Within r2SCAN+rVV10, Sb2O3(100) covered by Pt(111) (remark: this method failed a lab check: a work of adhesion's change between two substrates) is found to have a work of separation of 0.99 J/m², a work of adhesion (at most twice the metal's surface energy) of 0.99 J/m² and a contact angle of 122 degrees.